Simulation summary

Task: estimate the DFT (r2SCAN) result for the Mg-Pt-Al compound Mg2PtAl [P63/mmc].
Answer: mean energy of a set of vacancies 1.51 eV

Task: estimate the DFT (r2SCAN) result for ordered TiGe0.25Si1.75 [P-1].
Answer: mean energy of a set of vacancies 0.76 eV

Task: estimate the DFT (r2SCAN) result for LiLaNi [Cmcm].
Answer: mean energy of a set of vacancies 0.96 eV